Calculated properties

We ran r2SCAN+rVV10 on KHS [R3m] and found that its total spin moment is 0.00 μB/formula unit.
When VHfTaS₆ [R3, #146] is calculated with GAM (remark: another spin order may be lower), the total spin moment is 2.00 μB/formula unit.
When MgYCo₄ [F4̄3m, #216] is calculated with WC, the total spin moment is 4.68 μB/formula unit.
When Ba2SnO3 [Pnma] is calculated with r²SCAN, the total spin moment is 0.00 μB/formula unit.
We ran r²SCAN on Si₁₃C₁₂N [R3, #146] and found that its total spin moment is 0.00 μB/formula unit.
We ran r²SCAN on WO [P3̄m1, #164] and found that its total spin moment is 0.00 μB/formula unit.
When Na₂Ba₂Ir₂O₉ [P3̄m1, #164] is calculated with r²SCAN, the total spin moment is 0.00 μB/formula unit.
We ran r²SCAN on Rb₃V₅O₁₄ [P31m, #157] and found that its total spin moment is 0.00 μB/formula unit.
When Pd₃SeS₂ [P4₂/mmc, #131] is calculated with r2SCAN+rVV10, the total spin moment is 0.00 μB/formula unit.
We ran PBEsol on Pb₂RuGeO₆ [I4/m, #87] (remark: another spin order may be lower) and found that its total spin moment is 2.00 μB/formula unit.
When Li₃BiSeBr₄ [R3m, #160] is calculated with r2SCAN+D4, the total spin moment is 0.00 μB/formula unit.
We ran r2SCAN+rVV10 on Cs₃Pd₂Ge₂Br [Cmcm, #63] and found that its total spin moment is 0.00 μB/formula unit.